Task: estimate the DFT-LDA result for WCl6 (R-3).
Answer: computed band gap E_g 1.33 eV

Q: What does HSE06 hybrid DFT give for PtAgLa2O6 (C2/m, monoclinic)?
A: The computed band gap E_g is 1.37 eV.

Q: What does HSE06 hybrid DFT give for BaNaAs (P-62m, hexagonal)?
A: The computed band gap E_g is 1.39 eV.

Q: What does DD-RSH-CAM give for scandium fluoride (Pm-3m, cubic)?
A: The computed band gap E_g is 14.10 eV.

Q: What does r2SCAN+rVV10 give for HfMnNa2Te4 (P2/m, monoclinic)?
A: The computed band gap E_g is 0.26 eV.

Q: What does HSE06 hybrid DFT give for Hg4MgSe2Te3 (R3m, rhombohedral) (fixed MgCd4Se2Te3 cell)?
A: The computed band gap E_g is 0.00 eV.

Task: estimate the HSE06 hybrid DFT result for RaSr2P2 (P-3m1).
Answer: computed band gap E_g 2.14 eV

Task: estimate the HSE06 hybrid DFT result for NdFrSe2 (R-3m, rhombohedral) (remark: 4f levels left out).
Answer: computed band gap E_g 2.55 eV

Q: What does r2SCAN+U give for BaCoRuO6 (P312)?
A: The computed band gap E_g is 0.43 eV.

Task: estimate the HSE06 hybrid DFT result for Ir2TeO6 (P42/mnm, tetragonal).
Answer: computed band gap E_g 0.00 eV

Q: What does HSE06 hybrid DFT give for Ba4GeAs4 (P42/nmc, tetragonal)?
A: The computed band gap E_g is 0.78 eV.

Task: estimate the DFT-LDA result for Y2SrF8 (P4/mmm, tetragonal).
Answer: computed band gap E_g 6.56 eV

Task: estimate the HISS result for HfTiZr4Sn4 (P4/m) (on the lattice of HfTiZr4Ga4).
Answer: computed band gap E_g 0.00 eV

Task: estimate the r2SCAN meta-GGA result for RhCoTi2Li2Si2 (P-4m2, tetragonal).
Answer: computed band gap E_g 1.20 eV

Task: estimate the r2SCAN+rVV10 result for Ca4AsSe2Cl (I4/mmm, tetragonal).
Answer: computed band gap E_g 1.74 eV

Task: estimate the r2SCAN meta-GGA result for AuAgS2 (P21/c, monoclinic).
Answer: computed band gap E_g 0.31 eV

Q: What does DFT (PBEsol) give for Pd6CdSb (P4/mmm)?
A: The computed band gap E_g is 0.00 eV.

Task: estimate the r2SCAN meta-GGA result for In4PSb3 (P3m1) (on the lattice of In4AsSb3).
Answer: computed band gap E_g 0.00 eV

Q: What does an optimally tuned hybrid with spin-orbit coupling give for HZO (P21/c, monoclinic)?
A: The computed band gap E_g is 6.07 eV.

Q: What does G0W0 with spin-orbit coupling give for HgCd2BeTe4 (P-4m2)?
A: The computed band gap E_g is 1.30 eV.

Q: What does HSE12s give for Pt5Pd3Cr2 (Pm, monoclinic) (ferromagnetic configuration) (remark: doubtful: the cell isn't fully relaxed)?
A: The computed band gap E_g is 0.00 eV.

Task: estimate the r2SCAN+rVV10 result for PaOBr2 (R3m, rhombohedral).
Answer: computed band gap E_g 0.00 eV

Task: estimate the r2SCAN+U result for UCaSi2O7 (C2, monoclinic).
Answer: computed band gap E_g 2.03 eV

Q: What does HSE06 hybrid DFT give for Mo3SeCl7 (Cm, monoclinic)?
A: The computed band gap E_g is 2.19 eV.